Simulation summary

DFT (PBEsol) predicts that a neutral Ge vacancy defect (site 5 of 11) in SnGe₁₁ [Pm] (24-atom cell) has a density of states within about 0.4 eV of the Fermi energy of 0.236 states/eV per atom. DFT (PBEsol) gives ordered BaSr₀.₅Ca₃.₅Mg [I4mm] a density of states within about 0.4 eV of the Fermi energy of 1.267 states/eV per atom.